Simulation summary

- ZnBaO₂ (P3₁21, trigonal), K incorporated on the Ba sublattice (K_Ba): r2SCAN with HSE06 band edges (remark: further charges may be stable) (0/1−) defect level above the top of the valence band 0.63 eV, (0/1−) defect level below the bottom of the conduction band 3.30 eV
- alpha-BaHfP₂O₈, Cl incorporated on the O sublattice (Cl_O), Wyckoff 4i, at 0.31 0 0.9 in direct coordinates: HSE06 (1+/1−) defect level above the top of the valence band 4.41 eV, (1+/1−) defect level below the bottom of the conduction band 2.42 eV
- ferroelectric orthorhombic HfO₂, Mg incorporated on the Hf sublattice adjacent to Ti incorporated on the Hf sublattice (Mg_Hf–Ti_Hf): HSE06 (remark: Mg_Hf–Ti_Hf(-4) may not be converged) (3−/4−) defect level above the top of the valence band 5.56 eV, (3−/4−) defect level below the bottom of the conduction band 0.53 eV
- Zn₄CdTe₄S (Imm2, orthorhombic), missing Cd atom (V_Cd): DD-RSH-CAM (1−/2−) defect level above the top of the valence band 0.78 eV, (1−/2−) defect level below the bottom of the conduction band 1.65 eV
- Li₂PtI₆O₁₈ (P3, trigonal), interstitial Pt (Ptᵢ): DD-RSH-CAM (remark: further charges may be stable) (4+/3+) defect level above the top of the valence band 1.17 eV, (4+/3+) defect level below the bottom of the conduction band 3.73 eV, (3+/2+) defect level above the top of the valence band 1.81 eV, (3+/2+) defect level below the bottom of the conduction band 3.10 eV, (2+/1+) defect level above the top of the valence band 2.77 eV, (2+/1+) defect level below the bottom of the conduction band 2.14 eV
- GeSi₂O₆ (C2/c, monoclinic), F incorporated on the O sublattice (F_O), site (0.11, 0.12, 0.55), multiplicity 8, Wyckoff letter f: r2SCAN with HSE06 band edges (1+/0) defect level above the top of the valence band 3.94 eV, (1+/0) defect level below the bottom of the conduction band 2.69 eV, (0/1−) defect level above the top of the valence band 4.41 eV, (0/1−) defect level below the bottom of the conduction band 2.22 eV
- CdCa₉O₁₀ (C2/m, monoclinic), Li incorporated on the Cd sublattice (Li_Cd): r2SCAN with HSE06 band edges (remark: further charges may be stable) (0/1−) defect level above the top of the valence band 0.91 eV, (0/1−) defect level below the bottom of the conduction band 4.18 eV
- Pd3P2S8 (P-3m1), Br on S's site, site 2d at 1/3 2/3 0.6: HSE06 (remark: further charges may be stable) (1+/1−) defect level above the top of the valence band 1.96 eV, (1+/1−) defect level below the bottom of the conduction band 0.63 eV